Computed values

compound & space group & system & theory & remark & result \\
\hline
amorphous Ge10Se90 & - & - & r2SCAN with HSE06's shift & a learned potential made the glass & refractive index at 1550 nm 2.584 \\
Pr3Ag4Sn4 & Immm & - & DFT (r2SCAN) & metallic, and in good metals electrons carry most of the heat & bulk over shear modulus 1.75; longitudinal sound speed 4.06 km/s; transverse sound speed 2.31 km/s; mean sound speed 2.57 km/s; Debye temperature 263 K; minimum lattice thermal conductivity 0.57 W/(m K) \\
triclinic AsLiMg$_7$O$_{32}$V$_{15}$ & P1 & - & r2SCAN+U & - & largest atomic moment 1.93 μB; magnetisation 0.02 T; lead of parallel spins over the best other order -33 meV per magnetic atom \\
tetragonal CaGeNb & P4/nmm & - & DFT (r2SCAN) & - & bulk modulus 63 GPa \\
BaTiV2O8 & P-3m1 & - & DFT (r2SCAN) & - & electron Frohlich coupling 2.91; electron polaron binding 232 meV; electron polaron mass 2.5 m_e; hole Frohlich coupling 4.30; hole polaron binding 343 meV; mean longitudinal polar phonon 78 meV \\
tetragonal Co$_2$MnS$_4$ & P4$_1$22 & - & DFT (r2SCAN) & - & electrons per atom (filled shells, Co 3d) 7.6; band centre from the Fermi level (filled shells, Co 3d) -2.32 eV; electrons per atom (filled shells, Mn 3d) 5.3; band centre from the Fermi level (filled shells, Mn 3d) -3.53 eV; electrons per atom (filled shells, S 3p) 4.7; band centre from the Fermi level (filled shells, S 3p) -4.07 eV \\
tetragonal AsGeTi & P4/nmm & - & DFT (r2SCAN) & - & band centre from the Fermi level (filled shells, As 4s) -10.69 eV; electrons per atom (filled shells, As 4p) 3.6; band centre from the Fermi level (filled shells, As 4p) -2.86 eV \\
SrRh2(SeO3)4 & P2/m & at 300 K & DFT (r2SCAN) & - & median free path (heat carriers) 25 nm; median speed (heat carriers) 2.6 km/s; median lifetime (heat carriers) 9.3 ps \\
orthorhombic RaSiSr & Pnma & - & DFT (r2SCAN) & - & energy above hull 0.0 meV/atom; cohesive energy 3.04 eV/atom; density 4.99 g/cm³; formation energy with spin-orbit coupling -0.399 eV/atom \\
monoclinic Ag$_3$Cl$_2$F$_6$Sb & C2/m & - & DFT (r2SCAN) & - & nearest neighbours (Sb–F) 1.90 Å; nearest neighbours (Ag–Cl) 2.47 Å \\
BaMnP2O7 & P-1 & (001) surface, ending in BaO over PO2 & r2SCAN+U & - & calculated gap at face 4.03 eV \\
2H-MoS$_2$ & P6$_3$/mmc & neutral V$_{S}$ defect, μ_S at the S-rich limit & r2SCAN+rVV10 & - & formation energy 3.1 eV \\